We ran optB86b-vdW on Al$_3$PS$_3$ in Cm and found that its volume of the conventional unit cell is 291.2 Å³ and its number of atoms in the cell is 14.

We ran r²SCAN on tetragonal YC2 in I4/mmm and found that its unit-cell volume is 83.57 Å³ and its number of atoms in the cell is 6.

When Ba$_{12}$MoSn$_4$P$_{11}$ in P1 is calculated with r²SCANh, the cell volume (28 atoms) is 897.1 Å³.

When V$_2$CrGa in P4$_2$/mmc is calculated with r²SCAN, the unit cell volume (Z = 2) is 111.2 Å³.

We ran GGA-PBEsol on RuPtO$_4$ in Cmmm and found that its volume of the conventional unit cell (Z = 2) is 126.7 Å³.

When LuInTe2 in R3m is calculated with GGA-PBEsol, the cell volume (hexagonal axes, 12 atoms) is 376.6 Å³.

We ran MACE-MPA-0 (machine-learned potential) on Co$_2$Ni$_3$ in C2/m and found that its unit cell volume is 109.6 Å³ and its number of atoms in the cell is 10.

When schafarzikite-type MgSb$_2$O$_4$ is calculated with HSE06, the conventional cell volume (Z = 4) is 433.7 Å³.

When trigonal barium disilicide is calculated with MS2, the unit cell volume (3 atoms) is 75.97 Å³ and the volume per atom is 25.32 Å³.

We ran GGA-PBE on CsCl-type TiRu and found that its unit cell volume (Z = 1) is 29.20 Å³.

When CsKMg$_2$As$_2$ in P4mm is calculated with PET-OMat-S+D3(BJ) (machine-learned potential), the unit cell volume is 170.4 Å³, the number of formula units Z is 1 and the volume per atom is 28.41 Å³.

We ran r²SCAN on TiCu$_2$Al in P4/mmm and found that its unit cell volume (4 atoms) is 54.64 Å³.

When CaMn$_2$As$_2$ in P4/nmm is calculated with GGA-PBEsol (remark: not the ground state), the unit cell volume (10 atoms) is 176.6 Å³.

When KGeO$_3$ in P4mm is calculated with SevenNet-0 (machine-learned potential), the cell volume (Z = 1) is 73.76 Å³ and the volume per atom is 14.75 Å³.

We ran r²SCAN on alpha-NaFeO2-type SrHfN2 in R-3m and found that its unit cell volume (hexagonal axes) is 171.2 Å³ and its number of formula units Z is 3.

When LiTcCl$_6$ in C2/m is calculated with LDA, the unit cell volume is 320.5 Å³ and the number of formula units Z is 2.

When InGa$_3$P$_4$ in P-4m2 is calculated with LDA, the cell volume is 167.5 Å³ and the number of formula units Z is 1.

We ran r²SCAN+rVV10 on γ-germanium telluride in Pnma and found that its volume of the conventional unit cell (8 atoms) is 213.7 Å³ and its volume per atom is 26.71 Å³.

When WPt$_5$ in P-62m is calculated with LDA, the unit cell volume is 88.27 Å³, the number of atoms in the cell is 6 and the volume per atom is 14.71 Å³.

We ran GGA-PBE on Zr$_4$Co$_7$Ge$_6$ in Im-3m and found that its conventional cell volume is 489.1 Å³ and its number of atoms in the cell is 34.

We ran r²SCAN+D3(BJ)+SOC on Nb$_2$CSe$_2$ in R-3m and found that its cell volume (hexagonal axes) is 259.8 Å³ and its number of formula units Z is 3.

When TiRuCl$_6$ in Fdd2 is calculated with r²SCAN+U, the volume of the conventional unit cell (Z = 8) is 1411 Å³.

We ran PET-OMAD-S (machine-learned potential) on InAs (indium arsenide) and found that its volume of the conventional unit cell (8 atoms) is 226.2 Å³ and its volume per atom is 28.27 Å³.

We ran GGA-PBEsol on GePb$_2$ in P-3m1 and found that its cell volume is 329.6 Å³, its number of atoms in the cell is 12 and its volume per atom is 27.47 Å³.

When Ag$_4$Ni$_3$Sb$_2$O$_{10}$ in C2/m is calculated with r²SCAN+U, the unit cell volume is 507.3 Å³, the number of formula units Z is 2 and the volume per atom is 13.35 Å³.

When Zr3C2N in P-31m is calculated with PET-OMat-S (machine-learned potential), the cell volume V is 153.3 Å³ and the number of atoms in the cell is 12.

When K2NaInAs2 in Ibam is calculated with GGA-PBEsol, the cell volume is 697.5 Å³ and the number of atoms in the cell is 24.

When Lu$_2$O$_2$S (lutetium oxysulfide) in P-3m1 is calculated with r²SCAN, the unit cell volume is 77.45 Å³, the number of formula units Z is 1 and the volume per atom is 15.49 Å³.

We ran r²SCAN+U on Mn$_2$Si$_2$O$_7$ in Cm and found that its unit cell volume is 243.8 Å³, its number of formula units Z is 2 and its volume per atom is 11.08 Å³.

We ran r²SCAN on zinc-blende tin carbide in F-43m and found that its unit cell volume (8 atoms) is 128.9 Å³.

We ran r²SCAN+rVV10 on GaSbSiSe$_2$ in P6$_3$mc and found that its cell volume V (30 atoms) is 825.9 Å³.

When BaIrSiP$_3$ in Cmcm is calculated with r²SCAN, the unit cell volume is 500.6 Å³, the number of atoms in the cell is 24 and the volume per atom is 20.86 Å³.